{"formula": "tetragonal Nb4Ta3", "sg": "I4/mmm, No. 139", "xc": "PBEsol+DMFT", "γ [mJ/(mol K²)]": 26.068}
{"formula": "orthorhombic MoVB", "sg": "Pnma, No. 62", "xc": "DFT-r2SCAN", "E_above_hull [meV/atom]": 51, "cohesive energy E_c [eV/atom]": 6.06, "DOS at the Fermi level [per eV per atom]": 0.33, "unrenormalized Sommerfeld coefficient γ_0 [mJ/(mol K²)]": 2.34, "D_calc [g/cc]": 7.79}
{"formula": "orthorhombic TaInBa4O8", "sg": "Cmmm, No. 65", "xc": "r2SCAN, harmonic, at constant volume", "constant-volume heat capacity at 298 K (r2SCAN, harmonic approximation) [J/(mol K)]": 298}
{"formula": "Mg3Zn2Al", "sg": "Fd-3m", "xc": "DFT-r2SCAN", "E_above_hull [meV/atom]": 0.0, "cohesive energy E_c [eV/atom]": 2.04, "DOS at the Fermi level [per eV per atom]": 0.28, "unrenormalized Sommerfeld coefficient γ_0 [mJ/(mol K²)]": 3.90, "D_calc [g/cc]": 3.51}
{"formula": "trigonal IrCo2Sb6", "sg": "P-31m, No. 162", "xc": "DFT-r2SCAN", "E_above_hull [meV/atom]": 139, "cohesive energy E_c [eV/atom]": 3.64, "DOS at the Fermi level [per eV per atom]": 0.49, "unrenormalized Sommerfeld coefficient γ_0 [mJ/(mol K²)]": 10.26, "D_calc [g/cc]": 8.92, "E_form (SOC) [eV/atom]": -0.100}
{"formula": "tetragonal Sn2Pt9Co", "sg": "P4/mmm, No. 123", "xc": "DFT-r2SCAN", "E_above_hull [meV/atom]": 15, "cohesive energy E_c [eV/atom]": 5.49, "DOS at the Fermi level [per eV per atom]": 0.59, "unrenormalized Sommerfeld coefficient γ_0 [mJ/(mol K²)]": 16.8, "D_calc [g/cc]": 18.06, "E_form (SOC) [eV/atom]": -0.258}
{"formula": "ScNi3Cu2", "sg": "P6/mmm", "xc": "DFT-r2SCAN", "E_above_hull [meV/atom]": 77, "cohesive energy E_c [eV/atom]": 4.49, "DOS at the Fermi level [per eV per atom]": 0.70, "unrenormalized Sommerfeld coefficient γ_0 [mJ/(mol K²)]": 9.96, "D_calc [g/cc]": 7.48}
{"formula": "rhombohedral Fe8Hf3Sc", "sg": "R3m, No. 160", "xc": "DFT-r2SCAN", "E_above_hull [meV/atom]": 0.0, "cohesive energy E_c [eV/atom]": 5.28, "DOS at the Fermi level [per eV per atom]": 0.50, "unrenormalized Sommerfeld coefficient γ_0 [mJ/(mol K²)]": 14.2, "D_calc [g/cc]": 9.81, "E_form (SOC) [eV/atom]": -0.243}